Computed values

| compound | symmetry | theory | result |
|---|---|---|---|
| tetragonal LuBiO<sub>4</sub> | I4<sub>1</sub>/a | r²SCAN shifted to the HSE06 gap | long-wavelength refractive index 2.33; electronic part of the relative permittivity (ε<sub>el</sub>) 5.44; refractive index n (λ = 589 nm) 2.56; optical anisotropy Δn in the long-wavelength limit 0.136; Δn at 589 nm 0.171; threshold energy for direct absorption of 1 per micrometer 2.34 eV |
| orthorhombic VOF | Pmn2<sub>1</sub> | r²SCAN+U shifted to the HSE06 gap | long-wavelength refractive index 2.08; electronic part of the relative permittivity (ε<sub>el</sub>) 4.33; refractive index n (λ = 589 nm) 2.45; optical anisotropy Δn in the long-wavelength limit 0.032; Δn at 589 nm 0.238; threshold energy for direct absorption of 1 per micrometer 2.12 eV |
| Rb2PbP2O7 | C2/c | r²SCAN shifted to the HSE06 gap + SOC | long-wavelength refractive index 1.70; electronic part of the relative permittivity (ε<sub>el</sub>) 2.90; refractive index n (λ = 589 nm) 1.73; optical anisotropy Δn in the long-wavelength limit 0.021; Δn at 589 nm 0.021; V<sub>d</sub> 41 |
| trigonal CsScGeCl<sub>6</sub> | P312 | r²SCAN+rVV10 shifted to the HSE06 gap | long-wavelength refractive index 1.79; electronic part of the relative permittivity (ε<sub>el</sub>) 3.20; refractive index n (λ = 589 nm) 1.84; optical anisotropy Δn in the long-wavelength limit 0.058; Δn at 589 nm 0.075; V<sub>d</sub> 21 |
| monoclinic CaGeSe<sub>2</sub> | Pm | r²SCAN+rVV10 shifted to the HSE06 gap | long-wavelength refractive index 3.29; electronic part of the relative permittivity (ε<sub>el</sub>) 10.8; refractive index n (λ = 589 nm) 3.80; optical anisotropy Δn in the long-wavelength limit 0.501; Δn at 589 nm 0.411; threshold energy for direct absorption of 1 per micrometer 1.15 eV |
| triclinic C<sub>14</sub>H<sub>20</sub>CoN<sub>8</sub>O<sub>8</sub> | P-1 | r²SCAN+rVV10 shifted to the HSE06 gap | long-wavelength refractive index 1.74; electronic part of the relative permittivity (ε<sub>el</sub>) 3.04; refractive index n (λ = 589 nm) 1.79; optical anisotropy Δn in the long-wavelength limit 0.412; Δn at 589 nm 0.473; threshold energy for direct absorption of 1 per micrometer 2.59 eV |
| orthorhombic CsScUS<sub>5</sub> | Cmcm | r²SCAN+rVV10 shifted to the HSE06 gap | long-wavelength refractive index 2.31; electronic part of the relative permittivity (ε<sub>el</sub>) 5.32; refractive index n (λ = 589 nm) 2.46; optical anisotropy Δn in the long-wavelength limit 0.183; Δn at 589 nm 0.325; threshold energy for direct absorption of 1 per micrometer 2.52 eV |
| CsK3Bi2O5 | Cm | r²SCAN shifted to the HSE06 gap | long-wavelength refractive index 1.83; electronic part of the relative permittivity (ε<sub>el</sub>) 3.36; refractive index n (λ = 589 nm) 1.89; optical anisotropy Δn in the long-wavelength limit 0.078; Δn at 589 nm 0.090; V<sub>d</sub> 19 |
| monoclinic C<sub>4</sub>H<sub>8</sub>N<sub>2</sub>O<sub>6</sub>U | C2/c | r²SCAN+rVV10 shifted to the HSE06 gap | long-wavelength refractive index 1.76; electronic part of the relative permittivity (ε<sub>el</sub>) 3.11; refractive index n (λ = 589 nm) 1.82; optical anisotropy Δn in the long-wavelength limit 0.141; Δn at 589 nm 0.203; V<sub>d</sub> 15 |
| tetragonal K<sub>2</sub>NbF<sub>6</sub> | P4<sub>2</sub>/mnm | r²SCAN shifted to the HSE06 gap | long-wavelength refractive index 1.41; electronic part of the relative permittivity (ε<sub>el</sub>) 2.00; refractive index n (λ = 589 nm) 1.42; optical anisotropy Δn in the long-wavelength limit 0.009; Δn at 589 nm 0.011; threshold energy for direct absorption of 1 per micrometer 7.62 eV |
| tetragonal Ba<sub>5</sub>Al<sub>3</sub>F<sub>19</sub> | I4/m | r²SCAN shifted to the HSE06 gap | long-wavelength refractive index 1.49; electronic part of the relative permittivity (ε<sub>el</sub>) 2.21; refractive index n (λ = 589 nm) 1.49; optical anisotropy Δn in the long-wavelength limit 0.002; Δn at 589 nm 0.002; V<sub>d</sub> 110 |
| monoclinic RbLaPd<sub>2</sub>H<sub>6</sub> | C2/c | r²SCAN shifted to the HSE06 gap | long-wavelength refractive index 2.55; electronic part of the relative permittivity (ε<sub>el</sub>) 6.48; refractive index n (λ = 589 nm) 2.99; optical anisotropy Δn in the long-wavelength limit 0.469; Δn at 589 nm 1.676; threshold energy for direct absorption of 1 per micrometer 1.51 eV |